Simulation summary

With r2SCAN+rVV10 with HSE06 band edges, we obtain for interstitial H (H_i) in tetragonal CuInGeSe4 (space group I-4, #82) (defect formation energy minimized over growth conditions) a defect formation energy at the valence band maximum (q = +1) of 0.63 eV, a defect formation energy at the valence band maximum (q = 0) of 2.03 eV and a defect formation energy at the valence band maximum (q = -1) of 2.97 eV.
Calculations on monolayer WSe2 on Ag(110) with r2SCAN+rVV10 with HSE06 band edges (remark: this method failed a lab check: a barrier's change between two contacts, against spectra) yield an n-type SBH of 0.479 eV and a p-type SBH of 1.27 eV.
Calculations on tetragonal LiSiBO4 (space group I-4, #82) with r2SCAN yield an ε(0) of 5.9.
With r2SCAN with HSE06 band edges, we obtain for a Ga self-interstitial (Ga_i) in chalcopyrite In0.5Ga0.5P (remark: further charges may be stable) an unpaired electron count at charge +3 of 0.00, an unpaired electron count at charge +2 of 1 and an unpaired electron count at charge +1 of 0.00.
With r2SCAN+rVV10 with HSE06 band edges, we obtain for the cubic MgAl2O4 (100)/tetragonal AlInAs2 (112) [zincblende (110)] heterojunction, fit 4 a valence band offset (film relative to the substrate) of -4.58 eV and a conduction band offset (film relative to the substrate) of 1.29 eV.
With r2SCAN+U+rVV10, we obtain for triclinic K2Hg2NiBr8 (space group P-1, #2) a largest on-site spin moment (sphere-integrated) of 1.65 μ_B.
Calculations on Al15Sn8TcO32 (space group P1) with r2SCAN yield an atomic volume of 14.2 Å3/atom.
With r2SCAN with spin–orbit coupling, we obtain for holes in the valence band of monoclinic Cu2ZnSiTe3S (space group Cm, #8) (remark: The undoped crystal's own electrons and holes change the coefficient by 10 μV/K or more up to 10¹⁸ per cm³ at 600 K and up to 10¹⁹ at 900 K, and the second set's often at heavier doping and lower temperature too. Those values, of which some even have their sign reversed, hang on the gap, and on giving electrons and holes the same relaxation time. r2SCAN usually makes a gap too narrow. HSE06 gives these bands a gap of 1.02 eV) a Seebeck coefficient (1e+18 cm⁻³ doping, 900 K) of -11 μV/K, a Seebeck coefficient (1e+19 cm⁻³ doping, 900 K) of 377 μV/K, a Seebeck coefficient (1e+20 cm⁻³ doping, 900 K) of 277 μV/K and a Seebeck coefficient (1e+21 cm⁻³ doping, 900 K) of 138 μV/K.
With r2SCAN, we obtain for orthorhombic Y5MgRh6 (space group Immm, #71) a reflectivity (450 nm) of 32 %, a reflectivity (550 nm) of 47 %, a reflectivity (633 nm) of 56 % and a reflectivity (650 nm) of 57 %.
With r2SCAN, we obtain for orthorhombic TaP (space group Cmcm, #63) ((001) in-plane biaxial strain of +2%) a DOS within ~0.2 eV of EF of 0.365 states/eV per atom, an average electron speed at the Fermi level of 5.515 10⁵ m/s, an energy difference ΔE with respect to the unstrained lattice of 6.036 meV/atom and a mean in-plane stress (negative in compression) of 3.556 GPa.
Calculations on C4H8ClN (space group P21/c) with r2SCAN+rVV10 shifted to the HSE06 gap yield a refractive index at 19° from [001] at a wavelength of 589 nm of 1.55, a refractive index along the b axis at 589 nm of 1.58 and a n(589 nm) at 14° from the a axis of 1.76.
With r2SCAN shifted to the HSE06 gap, we obtain for cubic ordered In1.5Al0.5F3 (space group Fm-3m, #225) a long-wavelength refractive index of 1.97, an electronic dielectric constant of 3.89, a real refractive index (589 nm) of 2.09, an Abbe's number of 11, an E_onset (direct absorption, α = 1/μm) of 3.32 eV and a computed absorption onset relative to the band gap of 0.31 eV.